Calculated properties

With r2SCAN+rVV10 shifted to the HSE06 gap, we obtain for monoclinic LiAu2F8 in C2/m, No. 12 a refractive index at long wavelengths of 2.73, an electronic permittivity of 7.45, a birefringence at long wavelengths of 1.069, a birefringence at 589 nm of 0.946, an onset of direct absorption at 1 per μm of 1.01 eV and a calculated onset above band gap of 0.00 eV. With r2SCAN+rVV10 shifted to the HSE06 gap, we obtain for Cs3Li2Br5 in Imm2 a refractive index at long wavelengths of 1.73, an electronic permittivity of 2.99, a refractive index at 589 nm of 1.76, a birefringence at long wavelengths of 0.001, a birefringence at 589 nm of 0.001 and a Abbe number of 38. Calculations on triclinic C14H13N3O4S2 in P-1, No. 2 with r2SCAN+rVV10 shifted to the HSE06 gap yield a refractive index at long wavelengths of 1.89, an electronic permittivity of 3.58, a refractive index at 589 nm of 2.02, a birefringence at long wavelengths of 0.570, a birefringence at 589 nm of 0.802 and an onset of direct absorption at 1 per μm of 2.94 eV. With r2SCAN+rVV10 shifted to the HSE06 gap, we obtain for trigonal DyErGeCl2 in P3m1, No. 156 a refractive index at long wavelengths of 3.45, an electronic permittivity of 11.9, a refractive index at 589 nm of 2.33, a birefringence at long wavelengths of 1.139, a birefringence at 589 nm of 0.946 and an onset of direct absorption at 1 per μm of 0.91 eV. Calculations on monoclinic MgNi2(PO4)2 in C2/c, No. 15 with r2SCAN+U shifted to the HSE06 gap yield a refractive index at long wavelengths of 1.71, an electronic permittivity of 2.92, a refractive index at 589 nm of 1.73, a birefringence at long wavelengths of 0.011, a birefringence at 589 nm of 0.012 and a Abbe number of 54. With r2SCAN shifted to the HSE06 gap, we obtain for trigonal RbAlW2O8 in P-3m1, No. 164 a refractive index at long wavelengths of 1.76, an electronic permittivity of 3.09, a refractive index at 589 nm of 1.79, a birefringence at long wavelengths of 0.043, a birefringence at 589 nm of 0.045 and a Abbe number of 40. With r2SCAN shifted to the HSE06 gap, we obtain for monoclinic PmP3O9 in Cc, No. 9 a refractive index at long wavelengths of 1.55, an electronic permittivity of 2.40, a refractive index at 589 nm of 1.56, a birefringence at long wavelengths of 0.015, a birefringence at 589 nm of 0.016 and a Abbe number of 73. Calculations on monoclinic Cd2CoO4 in P21/c, No. 14 with r2SCAN+U shifted to the HSE06 gap yield a refractive index at long wavelengths of 2.62, an electronic permittivity of 6.87, a refractive index at 589 nm of 3.03, a birefringence at long wavelengths of 0.107, a birefringence at 589 nm of 0.150 and an onset of direct absorption at 1 per μm of 2.28 eV. With r2SCAN+U shifted to the HSE06 gap, we obtain for rhombohedral Mn3Cr(PO4)6 in R3, No. 146 a refractive index at long wavelengths of 2.71, an electronic permittivity of 7.34, a refractive index at 589 nm of 1.41, a birefringence at long wavelengths of 0.107, a birefringence at 589 nm of 0.088 and an onset of direct absorption at 1 per μm of 1.05 eV. Calculations on rhombohedral LiMn3CrO8 in R3m, No. 160 with r2SCAN+U shifted to the HSE06 gap yield a refractive index at long wavelengths of 2.34, an electronic permittivity of 5.47, a refractive index at 589 nm of 2.50, a birefringence at long wavelengths of 0.036, a birefringence at 589 nm of 0.032 and an onset of direct absorption at 1 per μm of 2.60 eV. Calculations on triclinic BiSe2 in P1, No. 1 with r2SCAN shifted to the HSE06 gap+SOC yield a refractive index at long wavelengths of 3.95, an electronic permittivity of 15.6, a refractive index at 589 nm of 4.42, a birefringence at long wavelengths of 0.475, a birefringence at 589 nm of 0.942 and an onset of direct absorption at 1 per μm of 1.08 eV. Calculations on monoclinic Fe2RhBr8 in Cm, No. 8 with r2SCAN+U+rVV10 shifted to the HSE06 gap yield a refractive index at long wavelengths of 2.32, an electronic permittivity of 5.39, a refractive index at 589 nm of 2.73, a birefringence at long wavelengths of 0.270, a birefringence at 589 nm of 0.473 and an onset of direct absorption at 1 per μm of 1.56 eV.